## SnCdCa (space group No. 194)
SevenNet-0 (machine-learned potential) results
cell volume (Z = 2): 160.6 Å³
volume per atom: 26.77 Å³

## yttrium hypocarbide (space group No. 194)
SOGGA results
cell volume: 134.9 Å³
number of atoms in the cell: 6

## ordered Hf0.5Ti1.5BiP (space group No. 156)
SCAN+rVV10 results
cell volume: 151.7 Å³
number of atoms in the cell: 8

## Pd3Pt (space group No. 139)
r2SCAN+SOC results
cell volume (Z = 2): 119.9 Å³